DFT results

Zr6Sn2P (space group P-62m, no. 189); r²SCAN; resistivity times mean free path along worst axis: 87.9 ×10⁻¹⁶ Ω m²
Cs2HgBr (space group Cmcm, no. 63); r²SCAN+rVV10; resistivity times mean free path along worst axis: 944 ×10⁻¹⁶ Ω m²
CuAu6Al (space group Cmmm, no. 65); r²SCAN; resistivity times mean free path along worst axis: 13.9 ×10⁻¹⁶ Ω m²
Ge4SbTe5 (GST-415) (space group Immm, no. 71); r²SCAN+rVV10; resistivity times mean free path along worst axis: 22.2 ×10⁻¹⁶ Ω m²
Mg2GaAs (space group R-3m); r²SCAN; resistivity times mean free path along worst axis: 82.8 ×10⁻¹⁶ Ω m²
BaGa3Al4 (space group P4/mmm, no. 123); r²SCAN; resistivity times mean free path along worst axis: 63.9 ×10⁻¹⁶ Ω m²
MgCuGa (space group Pnma, no. 62); r²SCAN; resistivity times mean free path along worst axis: 17.0 ×10⁻¹⁶ Ω m²
La2ZnGe2 (space group C2/m); r²SCAN; resistivity times mean free path along worst axis: 54.5 ×10⁻¹⁶ Ω m²; spin polarisation of current: 8 %
La4GaSbN (space group Cmcm); r²SCAN+rVV10; resistivity times mean free path along worst axis: 36.9 ×10⁻¹⁶ Ω m²
Mg4IrPdSi2 (space group P-6m2, no. 187); r²SCAN; resistivity times mean free path along worst axis: 811 ×10⁻¹⁶ Ω m²
Ni5Ru (space group Cmmm); r²SCAN; resistivity times mean free path along worst axis: 11.8 ×10⁻¹⁶ Ω m²; spin polarisation of current: 44 %
Ti6Pd5Pt (space group Immm); r²SCAN; resistivity times mean free path along worst axis: 11.7 ×10⁻¹⁶ Ω m²
TiNiIrZn (space group I-4m2); r²SCAN; resistivity times mean free path along worst axis: 51.2 ×10⁻¹⁶ Ω m²
Ba3Ir2Si4 (space group C2/m, no. 12); r²SCAN; resistivity times mean free path along worst axis: 50.4 ×10⁻¹⁶ Ω m²
CaLa4Se5 (space group I4/m, no. 87); r²SCAN+rVV10; resistivity times mean free path along worst axis: 21.6 ×10⁻¹⁶ Ω m²
LaPd2P2 (space group I4/mmm, no. 139); r²SCAN; resistivity times mean free path along worst axis: 19.3 ×10⁻¹⁶ Ω m²
RhPdPtSn (space group Pmmm, no. 47); r²SCAN; resistivity times mean free path along worst axis: 10.7 ×10⁻¹⁶ Ω m²
Sc8As3Te4Se (space group R-3m); r²SCAN; resistivity times mean free path along worst axis: 44.0 ×10⁻¹⁶ Ω m²
La3ZrAs4 (space group Cmmm, no. 65); r²SCAN+rVV10; resistivity times mean free path along worst axis: 28.9 ×10⁻¹⁶ Ω m²
YAu2ZnAl2 (space group P-3m1, no. 164); r²SCAN; resistivity times mean free path along worst axis: 15.2 ×10⁻¹⁶ Ω m²
LaGeSi (space group Imma, no. 74); r²SCAN; resistivity times mean free path along worst axis: 16.4 ×10⁻¹⁶ Ω m²
ZnTi5N6 (space group C2/m); r²SCAN; resistivity times mean free path along worst axis: 17.2 ×10⁻¹⁶ Ω m²
YRh2Zn (space group P4/mmm, no. 123); r²SCAN; resistivity times mean free path along worst axis: 18.5 ×10⁻¹⁶ Ω m²
ScZrRh6 (space group P63/mmc, no. 194); r²SCAN; resistivity times mean free path along worst axis: 10.2 ×10⁻¹⁶ Ω m²
Ru3Al2Sn (space group P4/mmm, no. 123); r²SCAN; resistivity times mean free path along worst axis: 9.37 ×10⁻¹⁶ Ω m²
Hf4RhCu (space group P4/mmm, no. 123); r²SCAN; resistivity times mean free path along worst axis: 27.1 ×10⁻¹⁶ Ω m²
Sr3Pd3In8 (space group C2/m, no. 12); r²SCAN; resistivity times mean free path along worst axis: 39.2 ×10⁻¹⁶ Ω m²
Ca3MgIn2 (space group Cmmm, no. 65); r²SCAN; resistivity times mean free path along worst axis: 14.2 ×10⁻¹⁶ Ω m²
CoNi5 (space group Cmmm); r²SCAN; resistivity times mean free path along worst axis: 8.11 ×10⁻¹⁶ Ω m²; spin polarisation of current: 58 %
AgIn12Bi6 (space group R-3, no. 148); r²SCAN+rVV10; resistivity times mean free path along worst axis: 22.1 ×10⁻¹⁶ Ω m²
TiTaMnCo (space group P4mm, no. 99); r²SCAN; resistivity times mean free path along worst axis: 13.1 ×10⁻¹⁶ Ω m²; spin polarisation of current: 32 %
Hf2TiCu4Si4 (space group Immm); r²SCAN; resistivity times mean free path along worst axis: 20.8 ×10⁻¹⁶ Ω m²